DFT results

Within GGA-PBE, ordered InP₀.₅As₀.₅ (P3m1) is found to have a unit cell volume of 223.9 Å³, a number of atoms in the cell of 8 and a volume per atom of 27.99 Å³.

Within PBE+D3(BJ), 1T-HfS₂ (P3̄m1) is found to have a unit cell volume of 64.55 Å³ and a number of atoms in the cell of 3.

Within r²SCAN+rVV10, SnSi2O5 (P-1) is found to have a unit cell volume of 447.4 Å³, a number of formula units Z of 4 and a volume per atom of 13.98 Å³.

rubidium barium lead sulfide (Rb₂BaPb₂S₄) (C2/m) was studied in r²SCAN+rVV10, where its unit cell volume equals 582.3 Å³ and its number of formula units Z equals 2.

Within r²SCAN+rVV10, Cd2Sn2S3Te (Amm2) (remark: doubtful: it relaxed to a cell whose proportions differ from the given one's by over 8%) is found to have a unit cell volume of 381.8 Å³ and a number of formula units Z of 2.

CuFeO3 (Cmmm) was studied in r²SCAN+U, where its unit cell volume equals 208.6 Å³, its number of atoms in the cell equals 20 and its volume per atom equals 10.43 Å³.

Ba4SnS5 (I4) was studied in r²SCAN+rVV10, where its unit cell volume equals 626.0 Å³ and its number of formula units Z equals 2.

Within HSE, gallium chromium oxide (GaCrO₃) (R3c) is found to have a unit cell volume (hexagonal axes) of 289.8 Å³ and a number of atoms in the cell of 30.

Within r²SCAN, KLiCu2Br4 (I222) is found to have a unit cell volume of 445.5 Å³ and a number of atoms in the cell of 16.

sodium mercury fluoride (NaHgF₃) (R3c) was studied in rev-vdW-DF2, where its unit cell volume (hexagonal axes, Z = 6) equals 454.2 Å³ and its volume per atom equals 15.14 Å³.

Within GGA-PBEsol, rock-salt TiC (Fm3̄m) is found to have a unit cell volume (8 atoms) of 79.40 Å³.

Within r²SCAN+rVV10, BaSrNH (P3m1) is found to have a unit cell volume of 170.1 Å³ and a number of atoms in the cell of 8.

zirconium titanium germanide (ZrTiGe) (P4/nmm) was studied in r²SCAN, where its unit cell volume (6 atoms) equals 108.9 Å³ and its volume per atom equals 18.14 Å³.

Within GGA-PBEsol, AgGaTe2 (I-42d) (remark: doubtful) is found to have a unit cell volume of 477.3 Å³ and a number of formula units Z of 4.

Within r²SCAN-L, Ga₄N₂PAs (P3m1) is found to have a unit cell volume of 130.0 Å³ and a number of atoms in the cell of 8.

hafnium cobalt silicide (HfCoSi) (F4̄3m) was studied in GGA-PBEsol, where its unit cell volume equals 187.1 Å³ and its number of formula units Z equals 4.